Au4Lu in I4/m, No. 87 was studied in r2SCAN, where its imaginary dielectric function ε2 (interband only) at 3 eV equals 11 and its imaginary dielectric function ε2 (interband only) at 5 eV equals 7.1.

Within r2SCAN, Cu2PdSnSe4 in I-42m is found to have an imaginary dielectric function ε2 (interband only) at 3 eV of 3.8 and an imaginary dielectric function ε2 (interband only) at 5 eV of 7.4.

Within r2SCAN, AlB4Sc in Cmmm, No. 65 is found to have an imaginary dielectric function ε2 (interband only) at 0.5 eV of 66, an imaginary dielectric function ε2 (interband only) at 0.75 eV of 33, an imaginary dielectric function ε2 (interband only) at 1 eV of 20, an imaginary dielectric function ε2 (interband only) at 1.25 eV of 15, an imaginary dielectric function ε2 (interband only) at 1.5 eV of 15 and an imaginary dielectric function ε2 (interband only) at 2 eV of 12.

Within r2SCAN, Nb7Zn6 in R-3m, No. 166 is found to have an imaginary dielectric function ε2 (interband only) at 3 eV of 18 and an imaginary dielectric function ε2 (interband only) at 5 eV of 8.0.

Mg2In6Sn in C2/m was studied in r2SCAN, where its imaginary dielectric function ε2 (interband only) at 0.5 eV equals 195, its imaginary dielectric function ε2 (interband only) at 0.75 eV equals 129, its imaginary dielectric function ε2 (interband only) at 1 eV equals 76, its imaginary dielectric function ε2 (interband only) at 1.25 eV equals 50, its imaginary dielectric function ε2 (interband only) at 1.5 eV equals 35 and its imaginary dielectric function ε2 (interband only) at 2 eV equals 19.

Within r2SCAN, TaCoB3 in Cmcm is found to have an imaginary dielectric function ε2 (interband only) at 3 eV of 17 and an imaginary dielectric function ε2 (interband only) at 5 eV of 12.

Within r2SCAN, HfTaNb2 in P4/mmm is found to have an imaginary dielectric function ε2 (interband only) at 3 eV of 16 and an imaginary dielectric function ε2 (interband only) at 5 eV of 17.

BaIrSn5 in P4/mmm, No. 123 was studied in r2SCAN, where its imaginary dielectric function ε2 (interband only) at 3 eV equals 17 and its imaginary dielectric function ε2 (interband only) at 5 eV equals 6.0.

AlNi2Si in P21, No. 4 was studied in r2SCAN, where its imaginary dielectric function ε2 (interband only) at 3 eV equals 14 and its imaginary dielectric function ε2 (interband only) at 5 eV equals 11.

Within r2SCAN, Bi2PtO4 in P4/ncc is found to have an imaginary dielectric function ε2 (interband only) at 0.5 eV of 1.9, an imaginary dielectric function ε2 (interband only) at 0.75 eV of 2.8, an imaginary dielectric function ε2 (interband only) at 1 eV of 3.3, an imaginary dielectric function ε2 (interband only) at 1.25 eV of 1.5, an imaginary dielectric function ε2 (interband only) at 1.5 eV of 1.2 and an imaginary dielectric function ε2 (interband only) at 2 eV of 1.1.

Within r2SCAN, Ca6Ge2NO in Fm-3m, No. 225 is found to have an imaginary dielectric function ε2 (interband only) at 3 eV of 7.0 and an imaginary dielectric function ε2 (interband only) at 5 eV of 6.8.

Cr4MnV5 in P4/mmm, No. 123 was studied in r2SCAN, where its imaginary dielectric function ε2 (interband only) at 0.5 eV equals 37, its imaginary dielectric function ε2 (interband only) at 0.75 eV equals 20, its imaginary dielectric function ε2 (interband only) at 1 eV equals 19, its imaginary dielectric function ε2 (interband only) at 1.25 eV equals 12, its imaginary dielectric function ε2 (interband only) at 1.5 eV equals 13 and its imaginary dielectric function ε2 (interband only) at 2 eV equals 23.

Within r2SCAN, Al9MgNi2 in I41/amd, No. 141 is found to have an imaginary dielectric function ε2 (interband only) at 3 eV of 16 and an imaginary dielectric function ε2 (interband only) at 5 eV of 5.3.

Within r2SCAN, Ga8MgZn5 in I-4, No. 82 is found to have an imaginary dielectric function ε2 (interband only) at 0.5 eV of 99, an imaginary dielectric function ε2 (interband only) at 0.75 eV of 120, an imaginary dielectric function ε2 (interband only) at 1 eV of 104, an imaginary dielectric function ε2 (interband only) at 1.25 eV of 89, an imaginary dielectric function ε2 (interband only) at 1.5 eV of 77 and an imaginary dielectric function ε2 (interband only) at 2 eV of 47.

Within r2SCAN+rVV10, Ca2NSr in R-3m, No. 166 is found to have an imaginary dielectric function ε2 (interband only) at 3 eV of 3.1 and an imaginary dielectric function ε2 (interband only) at 5 eV of 3.0.

CaGe4Ir2Y in Immm, No. 71 was studied in r2SCAN, where its imaginary dielectric function ε2 (interband only) at 0.5 eV equals 38, its imaginary dielectric function ε2 (interband only) at 0.75 eV equals 34, its imaginary dielectric function ε2 (interband only) at 1 eV equals 24, its imaginary dielectric function ε2 (interband only) at 1.25 eV equals 20, its imaginary dielectric function ε2 (interband only) at 1.5 eV equals 18 and its imaginary dielectric function ε2 (interband only) at 2 eV equals 15.